W2P in P4/nmm, no. 129 | DFT-PBE | energy of formation -0.15 eV per atom
YCu in Pm-3m | DFT-PBE | volume 21.1 Å³ per atom
(111)-oriented Au surface in Fm-3m, no. 225, 7.1 Å film | WC (remark: doubtful: it includes the strain energy of another functional's geometry) | surface energy 0.94 J/m² [experiment: Au (fcc, Fm-3m): mean surface energy 1.4 J/m²]
AlSrLiSb2 in I-4m2, no. 119 | r2SCAN+rVV10 | density 4.62 g/cm³ | energy above competing phases 51 meV/atom | cohesive energy 3.33 eV/atom